Crystal; Symmetry; Method; Remark; Result
Zn3CuSc3Si2; P-62m; r2SCAN+D3(BJ); -; "cell volume 142.4 Å³; number of formula units Z 1; volume per atom 15.83 Å³"
L10 IrTi; -; SevenNet-l3i5 (machine-learned potential); -; "cell volume 30.30 Å³; number of formula units Z 1; volume per atom 15.15 Å³"
K2CN2; C2/m; r2SCAN+rVV10; -; "cell volume 175.1 Å³; number of atoms in the cell 10"
NiPt2Re; P4/mmm; DFT-PBEsol; -; "cell volume 55.07 Å³; number of formula units Z 1"
GaAu5Y6; Immm; DFT (r2SCAN); -; "cell volume 553.9 Å³; number of atoms in the cell 24; volume per atom 23.08 Å³"
Ga4N2PAs; Pm; DFT-PBEsol; -; cell volume (8 atoms) 128.5 Å³
cubic CdTe; -; DFT-PBE; -; cell volume (8 atoms) 291.2 Å³
InTe; Fm-3m; DFT-PBE; -; cell volume (Z = 4) 245.8 Å³
MoK2F6; C2/m; r2SCAN+U; -; "cell volume 339.5 Å³; number of atoms in the cell 18; volume per atom 18.86 Å³"
RhCoCl6; R-3; DFT-PBEsol; doubtful: the run may have ended in a false, metastable or unconverged electronic or spin state; "cell volume (hexagonal axes) 459.6 Å³; number of atoms in the cell 24"
Zr2O7C4; Cmmm; r2SCAN+rVV10; -; "cell volume 387.4 Å³; number of atoms in the cell 26"
1T-MnLi2O2; -; MACE-MPA-0 (machine-learned potential); -; "cell volume (5 atoms) 48.40 Å³; volume per atom 9.680 Å³"
Zn3PbTeSeS2; Pm; hybrid DFT (HSE06); -; "cell volume (Z = 1) 204.7 Å³; volume per atom 25.59 Å³"
Al3NiPt2; I-42d; LAK; -; "cell volume 403.3 Å³; number of formula units Z 4"
CdBa; Pm-3m; PET-OMat-S (machine-learned potential); -; cell volume (2 atoms) 77.94 Å³
Au3RbS2; C2/m; DFT-PBEsol; -; "cell volume (Z = 4) 647.1 Å³; volume per atom 26.96 Å³"
GaAl5Ag12; P-62m; DFT (r2SCAN); -; "cell volume 296.9 Å³; number of formula units Z 1"
Cu3FeTa4; P4/mmm; DFT (r2SCAN); -; cell volume (8 atoms) 117.0 Å³
LaB6; Pm-3m; AM05; -; cell volume (Z = 1) 70.44 Å³
LiInRbKCl6; F-43m; DFT (r2SCAN); -; "cell volume 1033 Å³; number of formula units Z 4; volume per atom 25.83 Å³"
TlY2RbS4; P-6m2; hybrid DFT (HSE06); -; cell volume (Z = 1) 214.2 Å³
GaSb; P4/nmm; DFT (LDA); -; "cell volume 90.39 Å³; number of formula units Z 2"
AlSr2O2N; Pnma; hybrid DFT (HSE06); -; "cell volume 363.8 Å³; number of atoms in the cell 24"
TlSbO3; R-3; rev-vdW-DF2; -; cell volume (hexagonal axes, Z = 6) 543.3 Å³